First-principles data

formula & space group & case & method & result \\
\hline
CsDyO2 & P63/mmc, #194 & - & r2SCAN+rVV10 & volume 18 Å³ per atom \\
Li2CdSiTe4 & I-42m, #121 & -2.25% uniaxial strain parallel to [001] & r2SCAN meta-GGA & energy relative to the unstrained cell 1.247 meV/atom; uniaxial stress, positive in tension -0.526 GPa \\
Mg6MnS8 (110) surface & Fm-3m, #225 & a half layer of S termination above a half layer of Mg, a half layer of S and Mg2MnS4 & r2SCAN meta-GGA & surface energy 0.8 J/m² \\
ZnV3O8 & Cm, #8 & - & r2SCAN+U & nearest neighbours (V–O) 1.61 Å; nearest neighbours (Zn–O) 1.96 Å \\
Co2PtSn4 & R-3m, #166 & - & r2SCAN meta-GGA & hydrostatic bulk modulus 103 GPa \\
Sc8Ge3SbTe4 & R-3m & - & r2SCAN meta-GGA & states at the Fermi level per eV per atom of its element (Te 5p) 0.044 \\
FeGa2Al6 & P-62m, #189 & - & r2SCAN meta-GGA & density 4.27 g/cm³; energy above competing phases 57 meV/atom; cohesive energy 3.59 eV/atom; states at Fermi level 0.23 per eV per atom \\
DyCu3Ga2 & P6/mmm, #191 & - & r2SCAN meta-GGA & width of hyperbolic range 0.00 eV; mean interband ε2 from 800 to 2500 nm 33 \\
half-Heusler TbPtSb & - & - & r2SCAN meta-GGA & nearest neighbours (Pt–Sb) 2.85 Å; nearest neighbours (Tb–Pt) 2.85 Å \\
Ti3VO5 & Cm, #8 & double counting: following, bands: r2scan, kelvin: 600 & r2SCAN+DMFT at 600 K & magnetic ions' share of the states at the poorer edge of the gap by DMFT, taken as 0 if there is no gap or a wide band sets it 0.00 % \\
Cu2Au2Se7 & P-1 & - & r2SCAN+rVV10 & elastic constant (C24) -3.5 GPa; elastic constant (C25) -2.3 GPa; elastic constant (C26) 13.9 GPa; elastic constant (C34) 0.2 GPa; elastic constant (C35) -6.8 GPa; elastic constant (C36) 2.1 GPa \\
cubic ZrO2(111) on RbLaS2(0001) & - & - & r2SCAN+rVV10 with HSE06 band edges & valence offset (film less substrate) -4.28 eV; conduction offset (film less substrate) -2.71 eV \\